Crystal & Space group & Functional & Remark & Magnetic moment [μB per formula unit] \\
\hline
Ca1 Li2 O4 Ti1 & Pmn2$_{1}$ & r²SCAN & - & 0.00 \\
Cd1 Cl4 Ni1 & C2/m & PBE0 & other calculations of this phase find no net moment & 2.00 \\